{"formula": "SnZrMg2", "sg": "#225", "xc": "r2SCAN, from the optical spectrum", "plasma frequency of the Drude term [eV]": 5.01}